Crystal, Symmetry, Case, Theory, Result
Ni3Zn2Sb, No. 164, 121Sb Mössbauer spectrum, r2SCAN, isomer shift (IS) at the Sb site relative to InSb 3.08 mm/s; electric quadrupole interaction parameter eQV_zz for antimony -1.28 mm/s; EFG tensor eigenvalue V_zz for Sb 2.93 ×10²¹ V/m²; antimony electric field gradient (EFG) asymmetry parameter 0.00
V3O5F, No. 2, -, r²SCAN+U, volume per atom 10.3 Å³/atom
NiAg2CuO4, No. 10, -0.5% biaxial strain in the (001) plane, PBEsol+DMFT, long-time d-shell moment in the paramagnet (maximum over sites) 1.761 μB; maximum short-time (τ = 0) d-shell moment 1.824 μB
Ti2O(01-11) [P-3m1] on InP(110) [F-43m], -, -, r²SCAN+rVV10, shortest nearest-neighbour distance across the interface 2.35 Å; interface dipole potential -0.946 eV